CdCN₂ (space group R3̄m), shear strain of +4.5% between the [0001] and [112̄0] directions; DFT-PBEsol; min. optical phonon freq. at Γ (imag. as negative): 182.1 cm-1
Cu4Zr2Se3S3 (space group Cm); PET-MAD-S 1.6 (machine-learned potential); min. optical phonon freq. at Γ (imag. as negative): -28.80 cm-1
TaW₃Rh₂ (space group Cmmm); DFT-PBEsol; min. optical phonon freq. at Γ (imag. as negative): 41.87 cm-1; electron-phonon mass enhancement parameter λ: 0.471; electronic mean free path at T = 300 K: 6.860 nm
Na₃LuI₆ (space group R3); DFT-HSE06; min. optical phonon freq. at Γ (imag. as negative): 34.95 cm-1
AgCuTlInS₄ (space group I4̄); DFT-r2SCAN; min. optical phonon freq. at Γ (imag. as negative): 43.47 cm-1
BN (space group Fmm2), -2% (010) biaxial strain; rev-vdW-DF2; min. optical phonon freq. at Γ (imag. as negative): 731.1 cm-1
RbPCl₆ (space group C2/m); DFT-HSE06; min. optical phonon freq. at Γ (imag. as negative): 23.76 cm-1
Na2GeN2 (space group I4/mmm), -0.75% biaxial strain in the (100) plane; DFT-r2SCAN; min. optical phonon freq. at Γ (imag. as negative): 97.68 cm-1